First-principles data

[r²SCAN] half-Heusler titanium nickel tin: unit cell volume = 205.9 Å³, number of formula units Z = 4
[MACE-MPA-0 (machine-learned potential)] lanthanum iridium silicide LaIrSi3 in I4mm: unit cell volume = 183.2 Å³, number of formula units Z = 2, volume per atom = 18.32 Å³
[r²SCAN] lithium strontium tantalum selenide Li2SrTa2Se7 in I4/mmm: unit cell volume = 560.0 Å³, number of formula units Z = 2, volume per atom = 23.33 Å³
[GGA-PBEsol] Lu2PdAl6 intermetallic in P-3m1: unit cell volume = 162.3 Å³, number of atoms in the cell = 9, volume per atom = 18.04 Å³
[r²SCAN] Fe6Mn6GeSi3 in R-3m: unit cell volume (hexagonal axes) = 543.8 Å³, number of formula units Z = 3
[SevenNet-l3i5 (machine-learned potential)] cubic Laves phase Ir2Lu: unit cell volume = 424.9 Å³, number of formula units Z = 8, volume per atom = 17.70 Å³
[GGA-PBE] rubidium palladium platinum carbide Rb4PdPtC4 in C2/m: unit cell volume = 545.3 Å³, number of formula units Z = 2
[r²SCAN] BaZn4 intermetallic in I4/mmm: unit cell volume = 218.2 Å³, number of formula units Z = 2
[vdW-DF3-opt2] iron trigallide (FeGa3) in P42/mnm: unit cell volume = 253.4 Å³, number of atoms in the cell = 16
[r²SCAN] NaYMgWO6 in Pc: unit cell volume (20 atoms) = 227.2 Å³
[LDA] Mg2PtAg in Fm-3m: unit cell volume (Z = 4) = 252.6 Å³
[GGA-PBEsol] zirconium aluminum indium nitride Zr12Al5InN6 in P-62m: unit cell volume = 390.1 Å³, number of atoms in the cell = 24
[GGA-PBEsol] barium osmium aluminum oxide Ba2OsAlO6 in Fm-3m (remark: not the ground state): unit cell volume = 486.6 Å³, number of atoms in the cell = 40
[PET-OMat-S (machine-learned potential)] gallium vanadium oxide Ga2V2O7 in C2/m: unit cell volume = 268.1 Å³, number of formula units Z = 2, volume per atom = 12.18 Å³
[r²SCAN] In7AlP3As2Sb3 in Pm: unit cell volume (16 atoms) = 464.9 Å³, volume per atom = 29.06 Å³
[r²SCAN+rVV10] Sc3PS2Br2 in Immm: unit cell volume = 374.6 Å³, number of formula units Z = 2
[r²SCAN] W18O49 in P2/m: unit cell volume = 881.8 Å³, number of formula units Z = 1
[SevenNet-l3i5 (machine-learned potential)] NiAs-type chromium antimonide: unit cell volume = 81.94 Å³, number of atoms in the cell = 4, volume per atom = 20.48 Å³
[GGA-PBEsol] cadmium mercury zinc sulfide CdHg2Zn2S5 in I-4m2: unit cell volume = 452.0 Å³, number of formula units Z = 2
[LDA] CsGaP2 in P-421m: unit cell volume (Z = 2) = 213.9 Å³
[r²SCAN+D3(BJ)] K2ThI6 in P-31m: unit cell volume (9 atoms) = 437.7 Å³
[r²SCAN] bismuth nickel indium oxide Bi12NiIn3O28 in P1: unit cell volume (44 atoms) = 635.4 Å³
[GGA-PBE] copper zinc telluride CuZnTe2 in Pmc21: unit cell volume (8 atoms) = 218.6 Å³
[r²SCAN+SOC] indium aluminum phosphide In4AlP5 in R3m: unit cell volume (hexagonal axes) = 739.1 Å³, number of formula units Z = 3
[GGA-PBE] copper vanadium selenide CuV2Se4 in Fd-3m: unit cell volume (56 atoms) = 1137 Å³, volume per atom = 20.31 Å³
[LDA] indium gallium nitride In2GaN3 in Imm2: unit cell volume = 163.9 Å³, number of formula units Z = 2, volume per atom = 13.66 Å³
[HSE] RbSbF6 in Fm-3m: unit cell volume = 841.0 Å³, number of atoms in the cell = 32, volume per atom = 26.28 Å³
[HSE] CsK2BiF6 in R3: unit cell volume (hexagonal axes) = 674.9 Å³, number of atoms in the cell = 30
[GGA-PBEsol] titanium vanadium antimonide TiV5Sb2 in P-4m2: unit cell volume (8 atoms) = 118.9 Å³
[SevenNet-l3i5 (machine-learned potential)] Pb2GeS3 in P-3m1: unit cell volume = 148.6 Å³, number of formula units Z = 1
[r²SCAN+U] lithium chromium oxide LiCr3O4 in Cmmm: unit cell volume = 180.6 Å³, number of atoms in the cell = 16
[vdW-DF3-opt1] V2Pb intermetallic in I4/mmm: unit cell volume (6 atoms) = 97.62 Å³